{"formula": "VWNb2O8", "sg": "Cmmm, no. 65", "xc": "HSE06 hybrid DFT", "remark": "not the ground state; doubtful", "E_form [eV/atom]": -2.48}
{"formula": "MgZn2(AsO4)2", "sg": "P21/c", "case": "Li on Mg's site", "xc": "HSE06 hybrid DFT", "remark": "further charges may be stable", "(0/-1) acceptor level above the valence band [eV]": 0.80, "(0/-1) acceptor level below the conduction band [eV]": 4.09}